First-principles data

We ran r2SCAN on perovskite CaNbO<sub>3</sub> and found that its superconducting T<sub>c</sub> for a Coulomb pseudopotential of 0.10 is 0.55 K and its superconducting T<sub>c</sub> for a Coulomb pseudopotential of 0.16 is 0.00 K.
We ran r2SCAN on Ti2Ge3Si (space group Pmma) and found that its superconducting T<sub>c</sub> for a Coulomb pseudopotential of 0.10 is 0.00 K and its superconducting T<sub>c</sub> for a Coulomb pseudopotential of 0.16 is 0.00 K.